| compound | symmetry | system | functional | energy above the competing phase assemblage at the GGA-PBEsol level [meV/atom] |
|---|---|---|---|---|
| KFe₄Se₄ | No. 38 | compare: mixture | PBEsol against the same mixture | 48 |
| BaHF | P4/nmm | compare: mixture | PBEsol against the same mixture | 59 |
| PtS-type platinous oxide | - | compare: mixture | PBEsol against the same mixture | 174 |
| GdGaAl | No. 187 | compare: mixture | PBEsol against the same mixture | 18 |
| Zr₃Cu₃Sb₄ | No. 220 | compare: mixture | PBEsol against the same mixture | 184 |
| SbBO₃ | No. 33 | compare: mixture | PBEsol against the same mixture | 58 |
| Co3B | Pnma | compare: mixture | PBEsol against the same mixture | 19 |
| Pb2Fe(CN)6 | P-3 | compare: mixture | PBEsol against the same mixture | 263 |